Computed values

| Formula | Space group | System | Functional | Result | experiment |
|---|---|---|---|---|---|
| ZnO | - | - | r2SCAN+rVV10 | net spin moment 0.00 Bohr magnetons per atom | ZnO (P63mc): saturation moment per atom = 0.0045 μB (298 K, defect-induced, 480 nm sputtered oxygen-tuned film; thicker films diamagnetic, SQUID magnetometry) |
| trigonal ScGaAlN₃ | P3m1, #156 | - | PBEsol | directional harmonic mean hole mass ⟨1/mh*⟩⁻¹ 0.678 m₀; GH 142.5 GPa; VRH Young's modulus 354.7 GPa; elastic modulus C11 469.2 GPa; elastic modulus C12 131.7 GPa | - |
| In3Sn4P3S4 | R3m | - | r2SCAN, of the electrons alone, at long wavelengths | optical anisotropy Δn 0.454; optical index n 4.077 | - |
| rock salt HfN | - | +3% biaxial strain in the (001) plane | r2SCAN | lowest Γ-point phonon frequency excluding acoustic modes (imaginary reported as negative) 408.9 cm-1 | - |
| Lu2BiO4I | Cmcm | - | PBE | ΔEf -2.39 eV per atom | - |
| cubic CoF₂ | Fm3̄m, #225 | - | HSE06 | calculated band gap Eg 5.64 eV | - |
| monoclinic Na₆(C₂)(CN₂)₂ | C2/m, #12 | - | r2SCAN | ρ 2.12 g/cc; energy relative to the most stable decomposition products 58 meV per atom; cohesive energy of the solid 4.36 eV per atom | - |
| bulk Janus 3R-MoSSe | - | nanosheet, 4 layers | PBE+D3(BJ) | energy of cleavage 0.66 J/m^2 | - |
| orthorhombic RbH₂I₂Br | Imm2, #44 | - | r2SCAN+rVV10 | ρ 3.60 g/cc; energy relative to the most stable decomposition products 32 meV per atom; cohesive energy of the solid 2.31 eV per atom | - |
| triclinic ZnWO₄·H₂O | P1̄, #2 | - | PBEsol | net spin moment 0.00 Bohr magnetons per atom | - |
| trigonal In₂GaAsSe₃ | P3m1, #156 | - | HSE06+D3 | ΔEf -0.57 eV per atom | - |
| orthorhombic KAlS₂ | Pna2₁, #33 | - | HSEsol | ΔEf -1.39 eV per atom | - |